We ran PBE on Ga3AlO6 in Cm, no. 8 and found that its volume of the unit cell is 212.0 Å³, its number of formula units Z is 2 and its volume per atom is 10.60 Å³. When Ni3Co2Ti4 in C2/m, no. 12 is calculated with r²SCAN, the cell volume V (18 atoms) is 233.3 Å³. When GaCd2NaS4 in I-42m, no. 121 is calculated with r²SCAN, the unit cell volume (Z = 2) is 387.3 Å³ and the volume per atom is 24.21 Å³. We ran PBEsol on Ni8PtFe3 in Pmmm, no. 47 and found that its conventional cell volume is 132.8 Å³ and its number of atoms in the cell is 12. When Al4NiCu3Rh4 in Amm2, no. 38 is calculated with N12 (remark: doubtful: this method may have relaxed the cell to another structure than the given one), the cell volume V (Z = 2) is 349.1 Å³. We ran SevenNet-l3i5 (machine-learned potential) on SnZn3Pt3Sb in Pmm2, no. 25 and found that its unit cell volume (Z = 1) is 137.6 Å³. We ran r2SCAN+D3(BJ) on C4H6N4O3Se2 in P-1, no. 2 and found that its cell volume is 421.2 Å³ and its number of formula units Z is 2. When ordered Sn0.25Ge0.75Se0.5Te0.5 in Pm, no. 6 is calculated with rev-vdW-DF2, the volume of the conventional unit cell is 213.7 Å³, the number of atoms in the cell is 8 and the volume per atom is 26.71 Å³. When Ru6AlSi in P4/mmm is calculated with r2SCAN-L, the unit-cell volume (Z = 1) is 109.7 Å³. We ran r²SCAN on InSb3Se2Te4 in Imm2 and found that its unit cell volume is 594.4 Å³, its number of formula units Z is 2 and its volume per atom is 29.72 Å³. We ran PET-OMAD-S+D3(BJ) (machine-learned potential) on PdZrSrTe3 in P21/m, no. 11 and found that its unit cell volume is 305.1 Å³ and its number of formula units Z is 2. We ran LDA on PtCu in P4/mmm, no. 123 and found that its conventional cell volume (Z = 1) is 26.00 Å³. When GaSnCsCl6 in P312, no. 149 is calculated with MACE-MPA-0+D3(BJ) (machine-learned potential), the cell volume V is 312.5 Å³, the number of formula units Z is 1 and the volume per atom is 34.72 Å³. We ran r²SCAN on CdFe2OTe3 in Pmc21 and found that its conventional cell volume is 434.8 Å³ and its number of atoms in the cell is 14. When Sc2Ba2O5 in Ima2, no. 46 is calculated with r²SCAN, the unit-cell volume is 586.8 Å³ and the number of formula units Z is 4. When RhHf3C2 in P63/mmc, no. 194 is calculated with r²SCAN, the unit-cell volume is 172.0 Å³, the number of atoms in the cell is 12 and the volume per atom is 14.33 Å³. When MoLi6N4 in P42/nmc, no. 137 is calculated with r²SCAN, the volume of the conventional unit cell (Z = 2) is 214.7 Å³ and the volume per atom is 9.760 Å³. When beryllium in P63/mmc, no. 194 is calculated with PET-OMat-S (machine-learned potential), the conventional cell volume is 15.67 Å³ and the number of atoms in the cell is 2. We ran r2SCAN+D3(BJ)-ATM on CdRb2Cl2Br2 in I4/mmm, no. 139 and found that its volume of the conventional unit cell (Z = 2) is 458.6 Å³. When ordered CdS0.2Se0.4Te0.4 in R3m, no. 160 is calculated with PET-OMAD-S+D3(BJ) (machine-learned potential), the volume of the unit cell (hexagonal axes) is 862.1 Å³ and the number of atoms in the cell is 30. When Be2P2O7 in Pmn21 is calculated with r²SCAN, the unit cell volume (22 atoms) is 260.5 Å³. When LaScAl2O6 in P4/mmm is calculated with r2SCAN+D3(BJ)-ATM, the volume of the unit cell is 100.7 Å³ and the number of formula units Z is 1. When Cr3Ge2 in P-6m2, no. 187 is calculated with LDA, the unit-cell volume (Z = 1) is 66.08 Å³. When MoSi2-type AlAu2 is calculated with PBEsol, the cell volume V is 96.69 Å³, the number of formula units Z is 2 and the volume per atom is 16.11 Å³.